First-principles data

MgHg4SeS4 (I-4); r2SCAN; total magnetic moment per formula unit 0.00 μB
TaW3B4 (Amm2); r2SCAN; total magnetic moment per formula unit 0.00 μB
cadmium diarsenide (I4122); r2SCANh; total magnetic moment per formula unit 0.00 μB
V2RuSi (F-43m); r2SCAN; total magnetic moment per formula unit 1.97 μB
Fe2NiSi (P4/mmm); r2SCAN; total magnetic moment per formula unit 5.15 μB
Ge7Se (C2/m); HSE06; total magnetic moment per formula unit 0.00 μB
Ce3Al (P63/mmc); r2SCAN (remark: in its own antiferromagnetic order); total magnetic moment per formula unit 0.00 μB
Ir2VO7 (P-1); r2SCAN+rVV10; total magnetic moment per formula unit 0.00 μB
CuH10As4O16 (P-1); r2SCAN+U+rVV10; total magnetic moment per formula unit 0.00 μB
V31O49 (P1); r2SCAN; total magnetic moment per formula unit 0.00 μB
ZnCrVO5 (C2/c); r2SCAN+U; total magnetic moment per formula unit 0.00 μB
HfFe3 (R-3m); r2SCAN; total magnetic moment per formula unit 6.03 μB
Co4AlFe3 (Im-3m); PW91; total magnetic moment per formula unit 14.08 μB
MgNi2O4 (I41/amd); r2SCAN; total magnetic moment per formula unit 2.00 μB
KTa2S4 (Pmm2); r2SCAN+rVV10; total magnetic moment per formula unit 0.00 μB
HfRh6Al5 (Cmmm); r2SCAN; total magnetic moment per formula unit 0.00 μB